First-principles data

DFT (LDA) gives manganese(II) oxide in F-43m, no. 216 a unit-cell volume (8 atoms) of 91.18 Å³.
DFT (LDA) predicts that CuSnSb2 in R3m has a unit cell volume (hexagonal axes) of 337.5 Å³ and a number of formula units Z of 3.
DFT-r2SCAN predicts that Gd3Mg2Au3Al in Amm2 has a unit cell volume (Z = 2) of 404.1 Å³.
PBEsol+U predicts that EuCo2Ge2 in I4/mmm has a volume of the conventional unit cell (Z = 2) of 164.5 Å³ and a volume per atom of 16.45 Å³.
DFT-r2SCAN predicts that Ge7S3Se4 in R3m, no. 160 (remark: doubtful: it relaxed to a cell whose proportions differ from the given one's by over 8%) has a cell volume V (hexagonal axes, Z = 3) of 956.9 Å³ and a volume per atom of 22.78 Å³.
MACE-MPA-0 (machine-learned potential) gives KPb2S6Sc in Amm2, no. 38 a cell volume (Z = 2) of 674.2 Å³.
DFT-PBEsol predicts that HfZr3O8 in C2/c has a cell volume (48 atoms) of 529.9 Å³.
r2SCAN+rVV10 predicts that LaLiOTe in P4/nmm, no. 129 has a unit-cell volume of 170.9 Å³ and a number of formula units Z of 2.
PET-OMAD-S (machine-learned potential) gives AuCu in R-3m a unit-cell volume (hexagonal axes, Z = 3) of 86.94 Å³.
DFT-r2SCAN gives Ba4BiCaGe2 in I4/mcm, no. 140 a unit cell volume (Z = 4) of 1229 Å³ and a volume per atom of 38.42 Å³.
DFT-r2SCAN predicts that Y2CuGe4O12 in P-1 has a unit-cell volume of 251.2 Å³, a number of atoms in the cell of 19 and a volume per atom of 13.22 Å³.
PET-MAD-S 1.6 (machine-learned potential) gives Sb4Sc2Zn in P-4m2, no. 115 a unit cell volume of 168.9 Å³, a number of atoms in the cell of 7 and a volume per atom of 24.13 Å³.